Calculated properties

Task: estimate the r2SCAN with HSE06 band edges result for P_{Si} in tetragonal Cu3Ga3SiSe8 [P-4, tetragonal].
Answer: emission width at 300 K (hole capture at charge 0) 0.35 eV

Task: estimate the r2SCAN+rVV10 with HSE06 band edges result for Mg_{Al} in orthorhombic CH10AlFN2O6P2 [Cmcm, orthorhombic] (remark: further charges may be stable).
Answer: emission width at 300 K (electron capture at charge 0) 0.96 eV

Task: estimate the r2SCAN with HSE06 band edges result for V_{Sr} in monoclinic Sr4AlNbO8 [P21/c, monoclinic] (site 4e at 0.36 0.72 0.79) (remark: further charges may be stable).
Answer: emission width at 300 K (electron capture at charge -1) 0.67 eV

Q: What does r2SCAN with HSE06 band edges give for S on As's site in IrSbAs [P21/c] (remark: further charges may be stable)?
A: The emission width at 300 K (hole capture at charge -1) is 0.28 eV.